DFT results

Measurements on Li2CdSnSe4 (orthorhombic) find a density of 4.511 g/cm³ (calculated from X-ray cell). r²SCAN+rVV10 predicts that Li2CdSnSe4 (space group Pna21) has an E_hull of 0.0 meV atom⁻¹, a crystal binding energy relative to isolated atoms of 3.27 eV atom⁻¹, a calculated density of 4.48 g/cm^3 and a formation energy per atom including spin-orbit coupling of -0.910 eV atom⁻¹.

r²SCAN+rVV10 gives orthorhombic CsCuPuS3 (space group Cmcm) a 44 component of the elastic stiffness tensor in Voigt notation of 16.4 GPa, a 55 component of the elastic stiffness tensor in Voigt notation of 22.8 GPa and a 66 component of the elastic stiffness tensor in Voigt notation of 18.0 GPa.

EV93 predicts that tetragonal RaCr2Bi2 (space group I4/mmm) ((110) biaxial strain, ε_∥ = +2%, ε_⊥ = 0) has a DOS near E_F (about ±0.2 eV) of 0.591 states/eV per atom and a largest on-site spin moment of 3.604 μ_B.

WC gives cubic Lu3InC (space group Pm-3m) a theoretical energy band gap of 0.00 eV.

r²SCAN-L predicts that the point defect Au_Cu in orthorhombic AgCuNiSn (space group Ama2) (1/8 substitution) (remark: doubtful: it includes the strain energy of another functional's geometry) has a substitution energy of 0.08 eV.

r²SCAN+U predicts that triclinic V4O5F7 (space group P1) has a mean-field ordering temperature of 148 K, a Curie–Weiss temperature of 119 K, a magnon band width of 155 meV, a maximum magnon velocity v_max of 5.3 km/s and a velocity of the slowest spin waves of 0.64 km/s.

r²SCAN+rVV10 predicts that amorphous Ti51Al49 oxide (remark: a learned potential made the glass; this method failed its lab check; its conductivities tend to be low) has a harmonic Allen-Feldman heat conductivity at room temperature of 1.36 W/(m K) and a 300 K thermal diffusivity of 0.516 mm²/s.

DFT (r2SCAN) gives orthorhombic Nb5Pd (space group Cmmm) a plasma energy of 5.12 eV, an rms band velocity at the Fermi level of 4.81 ×10⁵ m/s, a ρλ of 9.65 ×10⁻¹⁶ Ω m², a smallest intraband plasma frequency of 4.91 eV, a highest plasma frequency ω_p in any direction of 5.29 eV and a ρλ along the most favorable axis of 8.84 ×10⁻¹⁶ Ω m².

r²SCAN+rVV10 with HSE06 band edges predicts that zinc-blende ZnTe (111)B/trigonal SrMg2As2 (0001), lattice match 3 has a ΔE_v (ZnTe relative to SrMg2As2) of -0.875 eV and a ΔE_c (ZnTe relative to SrMg2As2) of -0.699 eV.

hybrid DFT (HSE06) gives Sb on Ta's site in B-Ta2O5 (space group C2/c) a (+1/0) defect level above the top of the valence band of 0.63 eV, a (+1/0) defect level below the bottom of the conduction band of 4.07 eV, a (0/-2) defect level above the top of the valence band of 3.82 eV and a (0/-2) defect level below the bottom of the conduction band of 0.88 eV.

DFT (r2SCAN) gives monoclinic Mg5Cu (space group C2/m) an intensity reflection coefficient at 450 nm of 88 %, an intensity reflection coefficient at 550 nm of 88 %, an intensity reflection coefficient at 633 nm of 87 % and an intensity reflection coefficient at 650 nm of 87 %.

HSE06 + SOC gives n-type carriers in monoclinic ZnSiAsP (space group Cc) a largest ratio of power factor to scattering time at room temperature of 11 ×10¹⁰ W/(m K² s), a largest ratio of power factor to scattering time at 600 K of 30 ×10¹⁰ W/(m K² s) and a largest ratio of power factor to scattering time at 900 K of 58 ×10¹⁰ W/(m K² s).

r²SCAN+rVV10 predicts that hexagonal RaCaAs2 (space group P-6m2) has an intensity reflection coefficient at 450 nm of 28 %, an intensity reflection coefficient at 550 nm of 29 %, an intensity reflection coefficient at 633 nm of 28 % and an intensity reflection coefficient at 650 nm of 29 %.

DFT (r2SCAN) predicts that monoclinic Cd8S6TeSe (space group Pm) has an average electron effective mass of 0.14 mₑ.

r²SCAN shifted to the HSE06 gap gives rhombohedral NpZn3As3 (space group R-3) a RI (long-wavelength limit) of 3.71, a clamped-ion dielectric permittivity ε(∞) of 13.7, a n at 589 nm of 3.83, a birefringence Δn at long wavelengths of 0.186, a birefringence Δn at 589 nm of 0.385 and a direct absorption onset at α = 1 μm⁻¹ of 1.21 eV.

r²SCAN+rVV10 predicts that Sc3Te2S (space group C2/m) has an average volume per atom of 22.5 Å^3/atom.